GaPd₂ (space group Pnma, no. 62) by GGA-PBE => conventional cell volume (12 atoms) 180.4 Å³, volume per atom 15.03 Å³
Zn₃HgCdS₃Te₂ (space group Cm, no. 8) by GGA-PBEsol => volume of the conventional unit cell (20 atoms) 490.4 Å³
Ce (space group Fm-3m) by r2SCAN+SOC => volume of the conventional unit cell 101.6 Å³, number of atoms in the cell 4, volume per atom 25.40 Å³
half-Heusler NiYSb by GGA-PBE => volume of the conventional unit cell 257.6 Å³, number of atoms in the cell 12
Cd₅ZnMgTe₇ (space group Cm, no. 8) by r²SCAN => conventional cell volume 952.3 Å³, number of atoms in the cell 28
Rh₄LaCsGe₄ (space group P4/nmm, no. 129) by r²SCAN => cell volume V 440.8 Å³, number of formula units Z 2
Ga₄P₃As (space group R3̄m, no. 166) by HSE => volume of the conventional unit cell (hexagonal axes) 415.4 Å³, number of formula units Z 3, volume per atom 17.31 Å³
BiZnMgK₃O₆ (space group C2, no. 5) by HSE => unit cell volume 328.0 Å³, number of formula units Z 2, volume per atom 13.66 Å³
rock-salt LaS (space group Fm-3m) by GGA-PBE => unit-cell volume (8 atoms) 203.1 Å³
hexagonal Na₃P (space group P6₃/mmc, no. 194) by PET-OMat-S (machine-learned potential) => cell volume V (8 atoms) 189.1 Å³
InY₃N (space group Pm3̄m, no. 221) by rMS-RPBEl => cell volume V 112.5 Å³, number of formula units Z 1
CuInSn (space group P3m1) by GGA-PBE => volume of the conventional unit cell 66.27 Å³, number of atoms in the cell 3
FeCo3Ni3 (space group R3m) by r²SCAN => cell volume V (hexagonal axes) 227.4 Å³, number of formula units Z 3
Hf₂S₂TeSe (space group Imm2, no. 44) by GGA-PBEsol => cell volume V (24 atoms) 598.2 Å³, volume per atom 24.92 Å³
Pd₅La₂Si₂ (space group P4/mmm, no. 123) by r²SCAN => unit cell volume 166.5 Å³, number of formula units Z 1
BaSr3Mg2As4 (space group Cm) by mBEEF => unit-cell volume 600.3 Å³, number of formula units Z 2
Heusler InCu₂Sc by DFT-LDA => volume of the unit cell (Z = 4) 242.1 Å³, volume per atom 15.13 Å³
NiZnNBr (space group R3m) by PBE+D3(BJ) (remark: not the ground state) => volume of the unit cell (hexagonal axes) 165.6 Å³, number of formula units Z 3
MgAu₂SiTe₄ (space group I4̄, no. 82) by DFT-LDA => unit cell volume (Z = 2) 464.1 Å³
LuSbO₃ (space group Pnma, no. 62) by r2SCAN+rVV10 => unit cell volume 278.8 Å³, number of formula units Z 4
Mo₅GdO₈ (space group P2₁/c, no. 14) by r²SCAN => volume of the unit cell 636.2 Å³, number of atoms in the cell 56, volume per atom 11.36 Å³
PtCoFe (space group C2/m, no. 12) by GGA-PBEsol => volume of the unit cell 151.0 Å³, number of atoms in the cell 12
Al₄W (space group Cmmm, no. 65) by GGA-PBEsol => conventional cell volume (Z = 2) 176.3 Å³, volume per atom 17.63 Å³
Ru₂Y₅ (space group C2/c, no. 15) by PET-OMat-S (machine-learned potential) => volume of the conventional unit cell 730.2 Å³, number of formula units Z 4
NiLa₃Si₃ (space group Imm2, no. 44) by r²SCAN => unit cell volume (14 atoms) 330.4 Å³, volume per atom 23.60 Å³
CuSbTe₂ (space group R3̄m, no. 166) by GGA-PBEsol => unit-cell volume (hexagonal axes, Z = 3) 295.0 Å³, volume per atom 24.58 Å³
NiAuO₅N (space group P2₁/c, no. 14) by r2SCAN+rVV10 => unit cell volume (32 atoms) 355.8 Å³
Ge (space group C2/m) by r²SCAN => volume of the conventional unit cell (16 atoms) 380.4 Å³
HfGeS₄ (space group C2/m, no. 12) by r²SCAN => unit-cell volume (Z = 4) 587.3 Å³, volume per atom 24.47 Å³
InScS₂ (space group R3̄m, no. 166) by PET-MAD-S 1.6 (machine-learned potential) => cell volume V (hexagonal axes, 12 atoms) 275.2 Å³
Ca4Bi3SbO14 (space group C2/m) by HSE => unit cell volume 605.4 Å³, number of formula units Z 2
GaPdNb₆ (space group Pm3̄, no. 200) by GGA-PBEsol => unit cell volume 134.4 Å³, number of atoms in the cell 8, volume per atom 16.81 Å³